DFT results

BaBi(SeO3)2Cl (Cmc21) | r²SCAN | max. EO coefficient rij 7.94 pm/V | largest EO figure of merit n³r 62.3 pm/V | largest n³r divided by the dielectric constant along the field 4.69 pm/V
orthorhombic KF·2H2O (Pmc2_1, #26) | r2SCAN and r2SCAN+rVV10 | max. EO coefficient rij 0.70 pm/V | largest EO figure of merit n³r 1.82 pm/V | largest n³r divided by the dielectric constant along the field 0.40 pm/V
tetragonal ZrSnO4 (I-4m2, #119) | r²SCAN | max. EO coefficient rij 3.40 pm/V | largest EO figure of merit n³r 26.6 pm/V | largest n³r divided by the dielectric constant along the field 2.38 pm/V
cubic Cd4TeSe3 (P-43m, #215) | r2SCAN and r2SCAN+rVV10 | max. EO coefficient rij 4.80 pm/V | largest EO figure of merit n³r 86.3 pm/V | largest n³r divided by the dielectric constant along the field 8.48 pm/V | refraction index 2.62
trigonal BaTiTeO6 (P312, #149) | r²SCAN | max. EO coefficient rij 4.29 pm/V | largest EO figure of merit n³r 34.1 pm/V | largest n³r divided by the dielectric constant along the field 2.37 pm/V
defect chalcopyrite HgAl2Te4 | r2SCAN and r2SCAN+rVV10 | max. EO coefficient rij 7.16 pm/V | largest EO figure of merit n³r 170 pm/V | largest n³r divided by the dielectric constant along the field 14.2 pm/V
β-NaFeO2-type cadmium germanium nitride | r²SCAN | max. EO coefficient rij 0.50 pm/V | largest EO figure of merit n³r 7.31 pm/V | largest n³r divided by the dielectric constant along the field 0.62 pm/V
orthorhombic BaLa2Ti3O10 (Cmcm, #63) | r²SCAN | max. EO coefficient rij 0.00 pm/V | largest EO figure of merit n³r 0.00 pm/V | largest n³r divided by the dielectric constant along the field 0.00 pm/V